{"formula": "LaCuAu11", "sg": "C2/m", "xc": "r2SCAN", "La 5d orbital occupancy per atom": 2.0, "occupied La 5d band center relative to the Fermi level [eV]": -3.56, "La 4f orbital occupancy per atom": 0.2, "occupied La 4f band center relative to the Fermi level [eV]": -2.66, "Cu 3d orbital occupancy per atom": 9.8, "occupied Cu 3d band center relative to the Fermi level [eV]": -2.54}
{"formula": "B2 Nd1 Rh3", "sg": "#191", "xc": "r2SCAN", "Nd 5d orbital occupancy per atom": 2.1, "occupied Nd 5d band center relative to the Fermi level [eV]": -3.04, "Rh 4d orbital occupancy per atom": 8.2, "occupied Rh 4d band center relative to the Fermi level [eV]": -3.25, "B 2p orbital occupancy per atom": 2.4, "occupied B 2p band center relative to the Fermi level [eV]": -4.20}
{"formula": "Cu1 N4 Re1 Sr2", "sg": "#11", "xc": "r2SCAN", "Cu 3d orbital occupancy per atom": 9.6, "normalized first moment of the occupied Cu 3d projected density of states about the VBM [eV]": -2.08, "Re 5d orbital occupancy per atom": 4.4, "normalized first moment of the occupied Re 5d projected density of states about the VBM [eV]": -5.19, "N 2p orbital occupancy per atom": 4.3, "normalized first moment of the occupied N 2p projected density of states about the VBM [eV]": -3.43}
{"formula": "WMo3", "sg": "R-3m", "xc": "r2SCAN", "W 5d orbital occupancy per atom": 4.8, "occupied W 5d band center relative to the Fermi level [eV]": -3.09, "Mo 4d orbital occupancy per atom": 5.2, "occupied Mo 4d band center relative to the Fermi level [eV]": -3.03}
{"formula": "Ga2 Ru3 W1", "sg": "#123", "xc": "r2SCAN", "Ga 4p orbital occupancy per atom": 2.1, "occupied Ga 4p band center relative to the Fermi level [eV]": -4.24}
{"formula": "K3CuNi2F9", "sg": "C2/m", "xc": "r2SCAN+U", "F 2p orbital occupancy per atom": 5.8, "normalized first moment of the occupied F 2p projected density of states about the VBM [eV]": -3.26}
{"formula": "Al1 C2 S1 V4", "sg": "#187", "xc": "r2SCAN", "V 3d orbital occupancy per atom": 3.9, "occupied V 3d band center relative to the Fermi level [eV]": -2.95, "Al 3p orbital occupancy per atom": 2.3, "occupied Al 3p band center relative to the Fermi level [eV]": -3.31, "C 2p orbital occupancy per atom": 3.3, "occupied C 2p band center relative to the Fermi level [eV]": -4.73}
{"formula": "YbB2O4", "sg": "Pbcn", "xc": "r2SCAN", "Yb 5d orbital occupancy per atom": 0.8, "occupied Yb 5d band center relative to the Fermi level [eV]": -8.18, "Yb 4f orbital occupancy per atom": 13.9, "B 2p orbital occupancy per atom": 0.8, "occupied B 2p band center relative to the Fermi level [eV]": -9.51}
{"formula": "Cu3Cr4S8", "sg": "R3m", "xc": "r2SCAN", "Cu 3d orbital occupancy per atom": 9.6, "occupied Cu 3d band center relative to the Fermi level [eV]": -2.28, "Cr 3d orbital occupancy per atom": 4.7, "occupied Cr 3d band center relative to the Fermi level [eV]": -2.48, "S 3p orbital occupancy per atom": 4.7, "occupied S 3p band center relative to the Fermi level [eV]": -3.66}
{"formula": "scheelite-type CsTcO4", "xc": "r2SCAN", "Cs 5p orbital occupancy per atom": 6.0, "normalized first moment of the occupied Cs 5p projected density of states about the VBM [eV]": -4.94, "Tc 4d orbital occupancy per atom": 4.2, "normalized first moment of the occupied Tc 4d projected density of states about the VBM [eV]": -3.75, "O 2p orbital occupancy per atom": 4.7, "normalized first moment of the occupied O 2p projected density of states about the VBM [eV]": -1.43}
{"formula": "Al6 O12 Sr4 Te1", "sg": "#217", "xc": "r2SCAN", "Te 5p orbital occupancy per atom": 5.3, "normalized first moment of the occupied Te 5p projected density of states about the VBM [eV]": -0.09}
{"formula": "Ge2 Pu1", "sg": "#141", "xc": "r2SCAN", "Pu 6d orbital occupancy per atom": 2.3, "occupied Pu 6d band center relative to the Fermi level [eV]": -3.47, "Pu 5f orbital occupancy per atom": 5.5, "occupied Pu 5f band center relative to the Fermi level [eV]": -0.98, "Ge 4s orbital occupancy per atom": 1.2, "occupied Ge 4s band center relative to the Fermi level [eV]": -8.83}